Computed values

Calculations on C4H8BNaO4 (C2/c) with r²SCAN+rVV10 yield a Cv (T = 50 K) of 40 J/(mol K), a Cv (T = 100 K) of 79 J/(mol K), a Cv (T = 200 K) of 124 J/(mol K), a Cv (T = 298 K) of 167 J/(mol K), a Cv (T = 600 K) of 277 J/(mol K) and a Cv (T = 1000 K) of 351 J/(mol K).

With r²SCAN+U, we obtain for trigonal ZnNiMnF6 (P-31c) a Cv (T = 50 K) of 30.6 J/(mol K), a Cv (T = 100 K) of 90.9 J/(mol K), a Cv (T = 200 K) of 164.7 J/(mol K), a Cv (T = 298 K) of 193.5 J/(mol K), a Cv (T = 600 K) of 216.0 J/(mol K) and a Cv (T = 1000 K) of 221.4 J/(mol K).

Calculations on monoclinic La2ZnMnO6 with r²SCAN+U yield a Cv (T = 50 K) of 34 J/(mol K), a Cv (T = 100 K) of 89 J/(mol K), a Cv (T = 200 K) of 164 J/(mol K), a Cv (T = 298 K) of 201 J/(mol K), a Cv (T = 600 K) of 235 J/(mol K) and a Cv (T = 1000 K) of 244 J/(mol K).

With r2SCAN meta-GGA, we obtain for orthorhombic AlAsTe (Pca21) a Cv (T = 50 K) of 21.6 J/(mol K), a Cv (T = 100 K) of 45.9 J/(mol K), a Cv (T = 200 K) of 64.5 J/(mol K), a Cv (T = 298 K) of 69.9 J/(mol K), a Cv (T = 600 K) of 73.5 J/(mol K) and a Cv (T = 1000 K) of 74.4 J/(mol K).